Compound & Symmetry & Theory & Result \\
\hline
RuAl$_{2}$ & #139 & PBEsol+DMFT & Sommerfeld coefficient 0.657 mJ/(mol K²) \\
K$_{4}$SnTe$_{2}$Se$_{2}$ & #62 & r2SCAN+rVV10 & phonon entropy at 50 K 83.7 J/(mol K); phonon entropy at 100 K 190.8 J/(mol K); phonon entropy at 200 K 330.3 J/(mol K); phonon entropy at 298 K 415.8 J/(mol K); phonon entropy at 600 K 570.6 J/(mol K); phonon entropy at 1000 K 684.9 J/(mol K) \\